First-principles data

Crystal; Space group; Method; Remark; Result
Sn2OsLiO6; Fm-3m; MACE-MPA-0 (machine-learned potential); -; conventional cell volume (Z = 4) 503.6 Å³
KNp(AsO4)2; C2/m; r²SCAN+U; -; "conventional cell volume (24 atoms) 412.1 Å³; volume per atom 17.17 Å³"
SnTlLiO4; Pmc21; HSE06; -; "conventional cell volume (Z = 2) 176.8 Å³; volume per atom 12.63 Å³"
NaAsSeTe; P3m1; PET-OMAD-S+D3(BJ) (machine-learned potential); -; "conventional cell volume (4 atoms) 126.4 Å³; volume per atom 31.60 Å³"
Zn2Pt; Cmmm; r²SCAN+rVV10; -; "conventional cell volume 167.2 Å³; number of formula units Z 4; volume per atom 13.93 Å³"
ReRu2Sb; I4/mmm; LDA; -; "conventional cell volume 120.9 Å³; number of atoms in the cell 8; volume per atom 15.11 Å³"
Tl3KCs2I6; Cm; MACE-MPA-0 (machine-learned potential); -; "conventional cell volume 1213 Å³; number of formula units Z 2"
Nb2TiSr2Tl2O10; I4/mmm; PBEsol; -; conventional cell volume (34 atoms) 474.3 Å³
SrTl2Se2; R-3m; r²SCAN+rVV10; -; "conventional cell volume (hexagonal axes, 15 atoms) 470.4 Å³; volume per atom 31.36 Å³"
GeSi7C8; P3m1; GFN1-xTB (tight binding); -; "conventional cell volume 182.4 Å³; number of formula units Z 1; volume per atom 11.40 Å³"
stannite ZnCu2GeS4; I-42m; rev-vdW-DF2; -; conventional cell volume (16 atoms) 305.3 Å³
Ru3TaSi2; P4/mmm; r2SCAN; -; conventional cell volume (Z = 1) 80.57 Å³
Sn2Pb3Se2S3; C2/m; r2SCAN; -; "conventional cell volume 539.4 Å³; number of formula units Z 2"
CuMnTe2; P-3m1; PET-OMat-S (machine-learned potential); -; conventional cell volume (Z = 1) 87.40 Å³
HfZnMgSe4; C2/m; PBE; -; "conventional cell volume (Z = 4) 677.3 Å³; volume per atom 24.19 Å³"
SnSeO4; Pnma; r²SCAN+rVV10; -; conventional cell volume (24 atoms) 364.3 Å³
AgHf2; I4/mmm; PET-MAD-S 1.6 (machine-learned potential); -; "conventional cell volume 122.6 Å³; number of atoms in the cell 6"
HfZr2WBr12; R-3m; PET-MAD-S 1.6 (machine-learned potential); -; "conventional cell volume (hexagonal axes) 1723 Å³; number of formula units Z 3"
Na2Ca6BiSbO12; R-3; PBE; -; conventional cell volume (hexagonal axes, 66 atoms) 918.3 Å³
BeCd3Te4; R3m; r²SCAN+rVV10; -; conventional cell volume (hexagonal axes, Z = 3) 756.2 Å³
Cd6Te4SSe; Cm; r2SCAN; -; conventional cell volume (Z = 2) 775.2 Å³
Sn2CuAu; P-3m1; PBEsol; -; "conventional cell volume 244.9 Å³; number of atoms in the cell 12"
Rh2FeHf3; P4/mmm; HSE06; doubtful: the cell isn't fully relaxed; conventional cell volume (6 atoms) 102.1 Å³
Na15Rb2CsAs6; P31m; r2SCAN; -; "conventional cell volume 701.9 Å³; number of formula units Z 1"